Computed values

r2SCAN+U gives Ca2MnO4 (space group I4/mmm) a convex hull distance ΔE_hull of 7 meV atom⁻¹ and a ρ of 4.11 g cm⁻³. As measured, Ca2MnO4 (I4/mmm) has a density of 4.067 g/cm³ (K2NiF4 type, powder, 298 K, from measured lattice constants, X-ray density).

r2SCAN+rVV10 predicts that CuCaCsCl₄ (space group P2₁/m, No. 11) has a convex hull distance ΔE_hull of 45 meV atom⁻¹, an atomization energy per atom of 3.83 eV atom⁻¹ and a ρ of 3.37 g cm⁻³.

r²SCAN predicts that PbO2 (space group I41/amd) has a convex hull distance ΔE_hull of 76 meV atom⁻¹, an atomization energy per atom of 3.72 eV atom⁻¹, a ρ of 8.27 g cm⁻³ and an E_form (SOC) of -0.803 eV atom⁻¹. In the lab, PbO2 (P42/mnm) shows a cohesive energy of 970.7 kJ/mol (298 K) and a density of 9.4 g/cm³ (298 K). In the lab, PbO2 (tetragonal, P42/mnm) shows a formation enthalpy of -277.4 kJ/mol (298 K).

r2SCAN+rVV10 gives MgLiFrSe₂ (space group I4̄m2, No. 119) a convex hull distance ΔE_hull of 0.0 meV atom⁻¹, a ρ of 4.90 g cm⁻³ and an E_form (SOC) of -1.506 eV atom⁻¹.

r²SCAN gives HgRb₂F₅ (space group C2/c, No. 15) a convex hull distance ΔE_hull of 0.0 meV atom⁻¹, an atomization energy per atom of 2.97 eV atom⁻¹, a ρ of 4.74 g cm⁻³ and an E_form (SOC) of -2.186 eV atom⁻¹.

r2SCAN+U gives FeAl₂P₃O₁₂ (space group P1, No. 1) a convex hull distance ΔE_hull of 15 meV atom⁻¹ and a ρ of 2.44 g cm⁻³.

r2SCAN+rVV10 predicts that RbInBr3 (space group P-3) has a convex hull distance ΔE_hull of 0.0 meV atom⁻¹, an atomization energy per atom of 2.98 eV atom⁻¹ and a ρ of 4.12 g cm⁻³.

r²SCAN predicts that CuLiRb₂H₄ (space group Fddd, No. 70) has a convex hull distance ΔE_hull of 0.0 meV atom⁻¹, an atomization energy per atom of 2.32 eV atom⁻¹ and a ρ of 2.89 g cm⁻³.

r2SCAN+U gives VNb₆Rb₂Cl₁₈ (space group R3̄, No. 148) a convex hull distance ΔE_hull of 0.0 meV atom⁻¹ and a ρ of 3.75 g cm⁻³.

r²SCAN predicts that RbAg3SeS (space group C2/m) has a convex hull distance ΔE_hull of 0.0 meV atom⁻¹, an atomization energy per atom of 2.99 eV atom⁻¹ and a ρ of 5.97 g cm⁻³.

r2SCAN+rVV10 predicts that C6H10Cl4CuN8 (space group P21/c) has a convex hull distance ΔE_hull of 335 meV atom⁻¹, an atomization energy per atom of 4.15 eV atom⁻¹ and a ρ of 2.07 g cm⁻³.

r²SCAN gives Bi₂Ba₃O₈ (space group R3̄m, No. 166) a convex hull distance ΔE_hull of 99 meV atom⁻¹, an atomization energy per atom of 4.49 eV atom⁻¹, a ρ of 6.59 g cm⁻³ and an E_form (SOC) of -1.859 eV atom⁻¹.

r²SCAN gives Bi₂PtRuZr₂ (space group I4̄2d, No. 122) a convex hull distance ΔE_hull of 0.0 meV atom⁻¹, an atomization energy per atom of 5.38 eV atom⁻¹, a ρ of 11.08 g cm⁻³ and an E_form (SOC) of -0.670 eV atom⁻¹.

r2SCAN+rVV10 predicts that C₃₂H₃₀Cl₂N₆Pd (space group C2, No. 5) has a convex hull distance ΔE_hull of 236 meV atom⁻¹, an atomization energy per atom of 4.98 eV atom⁻¹ and a ρ of 1.56 g cm⁻³.

r2SCAN+rVV10 predicts that PuLaLi₂Se₄ (space group P2/m, No. 10) has a convex hull distance ΔE_hull of 28 meV atom⁻¹, an atomization energy per atom of 4.59 eV atom⁻¹, a ρ of 5.96 g cm⁻³ and an E_form (SOC) of -1.833 eV atom⁻¹.

r2SCAN+U gives VUSrO₆ (space group P312, No. 149) a convex hull distance ΔE_hull of 109 meV atom⁻¹ and a ρ of 5.92 g cm⁻³.